r2SCAN predicts that NbRuAs (space group Pnma) has an energy above hull of 45 meV/atom, a cohesive energy of 5.76 eV/atom, a states at Fermi level of 0.24 per eV per atom, an unenhanced Sommerfeld coefficient of 1.71 mJ/(mol K²) and a density of 9.72 g/cm³. r2SCAN predicts that Sc2NiPt9 (space group P4/mmm) has an energy above hull of 19 meV/atom, a cohesive energy of 6.08 eV/atom, a states at Fermi level of 0.85 per eV per atom, an unenhanced Sommerfeld coefficient of 24.0 mJ/(mol K²), a density of 17.21 g/cm³ and a formation energy with spin-orbit coupling of -0.734 eV/atom.